Q: What does r2SCAN give for ThNbN₃ [No. 63]?
A: The number of electrons in occupied 6d states per Th atom is 1.5, the band center ε_6d − E_VBM of occupied Th states is -3.71 eV, the number of electrons in occupied 5f states per Th atom is 0.6, the band center ε_5f − E_VBM of occupied Th states is -2.41 eV, the number of electrons in occupied 4d states per Nb atom is 2.9 and the band center ε_4d − E_VBM of occupied Nb states is -3.77 eV.

Task: estimate the r2SCAN result for LaRhPd₂Al₄ [No. 166].
Answer: number of electrons in occupied 4d states per Pd atom 9.3, Pd 4d-band center vs. EF (occupied states) -4.10 eV, number of electrons in occupied 3p states per Al atom 2.1 and Al 3p-band center vs. EF (occupied states) -3.53 eV

Q: What does r2SCAN give for La₄PtGa₁₂ [No. 229]?
A: The number of electrons in occupied 4s states per Ga atom is 1.1, the Ga 4s-band center vs. EF (occupied states) is -5.92 eV, the number of electrons in occupied 4p states per Ga atom is 1.9 and the Ga 4p-band center vs. EF (occupied states) is -3.02 eV.

Q: What does r2SCAN+rVV10 give for C₁₂H₁₀CdCl₂N₂O₆ [No. 14]?
A: The number of electrons in occupied 2p states per C atom is 2.6, the band center ε_2p − E_VBM of occupied C states is -5.00 eV, the number of electrons in occupied 2p states per O atom is 4.9, the band center ε_2p − E_VBM of occupied O states is -3.04 eV, the number of electrons in occupied 3p states per Cl atom is 5.0 and the band center ε_3p − E_VBM of occupied Cl states is -2.72 eV.

Q: What does r2SCAN+rVV10 give for KTl₃Th₂Te₆ [No. 12]?
A: The number of electrons in occupied 5f states per Th atom is 0.6, the band center ε_5f − E_VBM of occupied Th states is -1.46 eV, the number of electrons in occupied 5s states per Te atom is 1.7, the band center ε_5s − E_VBM of occupied Te states is -10.52 eV, the number of electrons in occupied 5p states per Te atom is 4.5 and the band center ε_5p − E_VBM of occupied Te states is -2.03 eV.

Task: estimate the r2SCAN+rVV10 result for NbSe₃ [No. 11].
Answer: number of electrons in occupied 4d states per Nb atom 4.0, number of electrons in occupied 4p states per Se atom 4.2 and Se 4p-band center vs. EF (occupied states) -3.94 eV

Task: estimate the r2SCAN result for SrGe(BO₃)₂ [No. 148].
Answer: number of electrons in occupied 4s states per Ge atom 0.6, band center ε_4s − E_VBM of occupied Ge states -8.38 eV, number of electrons in occupied 4p states per Ge atom 1.0, band center ε_4p − E_VBM of occupied Ge states -5.35 eV, number of electrons in occupied 2p states per B atom 1.0 and band center ε_2p − E_VBM of occupied B states -4.21 eV

Q: What does r2SCAN give for Ni3Bi2S2 [C2/m]?
A: The number of electrons in occupied 3p states per S atom is 4.6 and the S 3p-band center vs. EF (occupied states) is -4.59 eV.

Task: estimate the r2SCAN result for Ni₂Rh₂Zn₃ [No. 12].
Answer: number of electrons in occupied 3d states per Ni atom 9.0, Ni 3d-band center vs. EF (occupied states) -1.53 eV, number of electrons in occupied 4d states per Rh atom 8.7, Rh 4d-band center vs. EF (occupied states) -2.31 eV, number of electrons in occupied 3d states per Zn atom 10 and Zn 3d-band center vs. EF (occupied states) -7.19 eV

Q: What does r2SCAN+rVV10 give for C28H18Cl6Cu2N2O16 [P-1]?
A: The number of electrons in occupied 2p states per N atom is 3.2, the band center ε_2p − E_VBM of occupied N states is -7.06 eV, the number of electrons in occupied 1s states per H atom is 0.5, the band center ε_1s − E_VBM of occupied H states is -7.20 eV, the number of electrons in occupied 3d states per Cu atom is 9.2 and the band center ε_3d − E_VBM of occupied Cu states is -2.70 eV.

Task: estimate the r2SCAN+rVV10 result for Ca₂CdSbP [No. 36].
Answer: number of electrons in occupied 3p states per P atom 4.8 and band center ε_3p − E_VBM of occupied P states -2.47 eV

Task: estimate the r2SCAN+rVV10 result for Eu₃In₂P₄ [No. 58].
Answer: number of electrons in occupied 3p states per P atom 3.8 and P 3p-band center vs. EF (occupied states) -3.18 eV

Task: estimate the r2SCAN result for BaMg₅Sn₂ [No. 71].
Answer: number of electrons in occupied 5p states per Ba atom 6.0, Ba 5p-band center vs. EF (occupied states) -14.32 eV, number of electrons in occupied 5s states per Sn atom 1.8, Sn 5s-band center vs. EF (occupied states) -7.67 eV, number of electrons in occupied 5p states per Sn atom 4.4 and Sn 5p-band center vs. EF (occupied states) -2.44 eV

Task: estimate the r2SCAN result for Li₈AmO₆ [No. 148].
Answer: number of electrons in occupied 6d states per Am atom 1.6, band center ε_6d − E_VBM of occupied Am states -4.06 eV, number of electrons in occupied 5f states per Am atom 5.9, band center ε_5f − E_VBM of occupied Am states -1.57 eV, number of electrons in occupied 2p states per O atom 5.2 and band center ε_2p − E_VBM of occupied O states -3.15 eV

Q: What does r2SCAN give for Ba2Ag3Ga5 [Ibam]?
A: The number of electrons in occupied 5p states per Ba atom is 5.9, the Ba 5p-band center vs. EF (occupied states) is -13.48 eV, the number of electrons in occupied 4d states per Ag atom is 9.8, the Ag 4d-band center vs. EF (occupied states) is -5.07 eV, the number of electrons in occupied 4s states per Ga atom is 1.3 and the Ga 4s-band center vs. EF (occupied states) is -6.02 eV.

Q: What does r2SCAN give for LaMgAu₄In₂ [No. 166]?
A: The number of electrons in occupied 5s states per In atom is 1.4, the In 5s-band center vs. EF (occupied states) is -5.84 eV, the number of electrons in occupied 5p states per In atom is 2.5 and the In 5p-band center vs. EF (occupied states) is -3.24 eV.

Q: What does r2SCAN give for K₂EuTa₅O₁₅ [No. 55]?
A: The number of electrons in occupied 3p states per K atom is 6.0, the band center ε_3p − E_VBM of occupied K states is -11.62 eV, the number of electrons in occupied 5d states per Eu atom is 1.0, the band center ε_5d − E_VBM of occupied Eu states is -3.05 eV, the number of electrons in occupied 4f states per Eu atom is 6.3 and the band center ε_4f − E_VBM of occupied Eu states is -1.14 eV.

Task: estimate the r2SCAN+U result for hexagonal FeScO₃.
Answer: number of electrons in occupied 3d states per Fe atom 5.7, band center ε_3d − E_VBM of occupied Fe states -5.91 eV, number of electrons in occupied 3d states per Sc atom 1.1, band center ε_3d − E_VBM of occupied Sc states -3.02 eV, number of electrons in occupied 2p states per O atom 5.1 and band center ε_2p − E_VBM of occupied O states -2.91 eV

Q: What does r2SCAN+rVV10 give for AgTa₂S₄ [No. 164]?
A: The number of electrons in occupied 4d states per Ag atom is 9.9, the Ag 4d-band center vs. EF (occupied states) is -4.42 eV, the number of electrons in occupied 5d states per Ta atom is 3.9, the number of electrons in occupied 3p states per S atom is 4.5 and the S 3p-band center vs. EF (occupied states) is -4.01 eV.

Q: What does r2SCAN give for NbRh₆Zn₅ [No. 65]?
A: The number of electrons in occupied 4d states per Nb atom is 4.0, the Nb 4d-band center vs. EF (occupied states) is -3.54 eV, the number of electrons in occupied 4d states per Rh atom is 8.6, the Rh 4d-band center vs. EF (occupied states) is -2.42 eV, the number of electrons in occupied 3d states per Zn atom is 10 and the Zn 3d-band center vs. EF (occupied states) is -6.96 eV.

Task: estimate the r2SCAN+rVV10 result for Tl2PdBr3F [Amm2].
Answer: number of electrons in occupied 4p states per Br atom 5.3, band center ε_4p − E_VBM of occupied Br states -2.54 eV, number of electrons in occupied 2p states per F atom 5.6 and band center ε_2p − E_VBM of occupied F states -4.40 eV

Q: What does r2SCAN give for CaYPt₄Si₄ [No. 99]?
A: The number of electrons in occupied 4d states per Y atom is 2.2, the Y 4d-band center vs. EF (occupied states) is -2.98 eV, the number of electrons in occupied 5d states per Pt atom is 9.0, the Pt 5d-band center vs. EF (occupied states) is -4.54 eV, the number of electrons in occupied 3p states per Si atom is 3.0 and the Si 3p-band center vs. EF (occupied states) is -4.27 eV.

Q: What does r2SCAN give for ScPt₂Ga [No. 63]?
A: The number of electrons in occupied 3d states per Sc atom is 1.8, the Sc 3d-band center vs. EF (occupied states) is -2.63 eV, the number of electrons in occupied 5d states per Pt atom is 9.0, the Pt 5d-band center vs. EF (occupied states) is -3.43 eV, the number of electrons in occupied 4s states per Ga atom is 1.3 and the Ga 4s-band center vs. EF (occupied states) is -7.03 eV.

Task: estimate the r2SCAN+rVV10 result for Rb₂Ba₃Cu₂Sb₂S₁₀ [No. 12].
Answer: number of electrons in occupied 4p states per Rb atom 6.0, band center ε_4p − E_VBM of occupied Rb states -11.21 eV, number of electrons in occupied 5p states per Ba atom 6.0, band center ε_5p − E_VBM of occupied Ba states -12.77 eV, number of electrons in occupied 3d states per Cu atom 9.7 and band center ε_3d − E_VBM of occupied Cu states -1.89 eV